Calculated properties

According to r²SCAN+rVV10 shifted to the HSE06 gap, orthorhombic sodium strontium zinc antimonide (Na2SrZnSb2) in Pmc2_1, no. 26 has a calculated offset of the absorption onset above the band gap of 0.19 eV, an energy at which direct absorption first reaches 10 per micrometre of 2.12 eV, a direct optical absorption coefficient α at λ = 589 nm of 9.5 per μm and a theoretical maximum power conversion efficiency of a 0.5 μm thick solar cell from direct absorption of 17.8 %. At the r²SCAN shifted to the HSE06 gap level, trigonal thorium copper phosphide (ThCu2P2) in P-3m1, no. 164 shows a calculated offset of the absorption onset above the band gap of 0.62 eV, an energy at which direct absorption first reaches 10 per micrometre of 1.32 eV, a direct optical absorption coefficient α at λ = 589 nm of 50 per μm and a theoretical maximum power conversion efficiency of a 0.5 μm thick solar cell from direct absorption of 5.9 %. At the r²SCAN+rVV10 shifted to the HSE06 gap level, Sc2IBr3 in C2/m shows a calculated offset of the absorption onset above the band gap of 0.01 eV, an energy at which direct absorption first reaches 10 per micrometre of 0.89 eV, a direct optical absorption coefficient α at λ = 589 nm of 17 per μm and a theoretical maximum power conversion efficiency of a 0.5 μm thick solar cell from direct absorption of 19.8 %. According to r²SCAN+rVV10 shifted to the HSE06 gap, Tc2Br3F3 in P2/c has a calculated offset of the absorption onset above the band gap of 0.04 eV, an energy at which direct absorption first reaches 10 per micrometre of 2.58 eV, a direct optical absorption coefficient α at λ = 589 nm of 0.00 per μm and a theoretical maximum power conversion efficiency of a 0.5 μm thick solar cell from direct absorption of 11.4 %. At the r²SCAN shifted to the HSE06 gap level, monoclinic B1 S4 Sc1 Sr1 in P2_1/m, no. 11 shows a calculated offset of the absorption onset above the band gap of 0.60 eV, an energy at which direct absorption first reaches 10 per micrometre of 3.75 eV, a direct optical absorption coefficient α at λ = 589 nm of 0.00 per μm and a theoretical maximum power conversion efficiency of a 0.5 μm thick solar cell from direct absorption of 6.6 %. According to r²SCAN shifted to the HSE06 gap, rhombohedral lanthanum magnesium niobium oxide (La2MgNbO6) in R-3, no. 148 has a calculated offset of the absorption onset above the band gap of 0.13 eV, an energy at which direct absorption first reaches 10 per micrometre of 2.06 eV, a direct optical absorption coefficient α at λ = 589 nm of 23 per μm and a theoretical maximum power conversion efficiency of a 0.5 μm thick solar cell from direct absorption of 16.1 %. According to r²SCAN+rVV10 shifted to the HSE06 gap, monoclinic strontium copper scandium telluride (SrCuScTe3) in P2_1/m, no. 11 has a calculated offset of the absorption onset above the band gap of 0.56 eV, an energy at which direct absorption first reaches 10 per micrometre of 2.18 eV, a direct optical absorption coefficient α at λ = 589 nm of 6.8 per μm and a theoretical maximum power conversion efficiency of a 0.5 μm thick solar cell from direct absorption of 16.8 %. According to r²SCAN+rVV10 shifted to the HSE06 gap, Na2MoS4 in P21/m has a calculated offset of the absorption onset above the band gap of 0.32 eV, an energy at which direct absorption first reaches 10 per micrometre of 2.53 eV, a direct optical absorption coefficient α at λ = 589 nm of 0.013 per μm and a theoretical maximum power conversion efficiency of a 0.5 μm thick solar cell from direct absorption of 14.5 %. According to r²SCAN shifted to the HSE06 gap, Na4LiOsO6 in C2/m has a calculated offset of the absorption onset above the band gap of 0.09 eV, an energy at which direct absorption first reaches 10 per micrometre of 1.64 eV and a theoretical maximum power conversion efficiency of a 0.5 μm thick solar cell from direct absorption of 20.8 %. At the r²SCAN+rVV10 shifted to the HSE06 gap level, monoclinic sodium palladium chloride (NaPdCl4) in P2_1/c, no. 14 shows a calculated offset of the absorption onset above the band gap of 0.02 eV, an energy at which direct absorption first reaches 10 per micrometre of 2.09 eV and a theoretical maximum power conversion efficiency of a 0.5 μm thick solar cell from direct absorption of 21.7 %. According to r²SCAN shifted to the HSE06 gap, orthorhombic P1 Rh1 Te1 in Pbca, no. 61 has a calculated offset of the absorption onset above the band gap of 0.42 eV, an energy at which direct absorption first reaches 10 per micrometre of 1.73 eV, a direct optical absorption coefficient α at λ = 589 nm of 35 per μm and a theoretical maximum power conversion efficiency of a 0.5 μm thick solar cell from direct absorption of 21.1 %. At the r²SCAN shifted to the HSE06 gap + SOC level, rhombohedral potassium lead tin bromide (K2PbSnBr6) in R3, no. 146 shows a calculated offset of the absorption onset above the band gap of 0.07 eV, an energy at which direct absorption first reaches 10 per micrometre of 2.69 eV, a direct optical absorption coefficient α at λ = 589 nm of 2.2 per μm and a theoretical maximum power conversion efficiency of a 0.5 μm thick solar cell from direct absorption of 22.4 %. According to r²SCAN shifted to the HSE06 gap, orthorhombic silver selenate in Fddd, no. 70 has a calculated offset of the absorption onset above the band gap of 0.59 eV, an energy at which direct absorption first reaches 10 per micrometre of 4.41 eV, a direct optical absorption coefficient α at λ = 589 nm of 0.00 per μm and a theoretical maximum power conversion efficiency of a 0.5 μm thick solar cell from direct absorption of 6.9 %. According to r²SCAN+U shifted to the HSE06 gap, RbCrReO6 in C2 has a calculated offset of the absorption onset above the band gap of 0.00 eV, an energy at which direct absorption first reaches 10 per micrometre of 2.60 eV, a direct optical absorption coefficient α at λ = 589 nm of 0.00 per μm and a theoretical maximum power conversion efficiency of a 0.5 μm thick solar cell from direct absorption of 10.4 %. At the r²SCAN shifted to the HSE06 gap level, orthorhombic strontium magnesium technetium nitride (SrMg2TcN4) in Pmn2_1, no. 31 shows a calculated offset of the absorption onset above the band gap of 0.02 eV, an energy at which direct absorption first reaches 10 per micrometre of 1.51 eV, a direct optical absorption coefficient α at λ = 589 nm of 14 per μm and a theoretical maximum power conversion efficiency of a 0.5 μm thick solar cell from direct absorption of 30.9 %. At the r²SCAN shifted to the HSE06 gap level, LiBa2CoH6 in P-3m1 shows a calculated offset of the absorption onset above the band gap of 0.25 eV, an energy at which direct absorption first reaches 10 per micrometre of 2.46 eV, a direct optical absorption coefficient α at λ = 589 nm of 3.8 per μm and a theoretical maximum power conversion efficiency of a 0.5 μm thick solar cell from direct absorption of 21.7 %.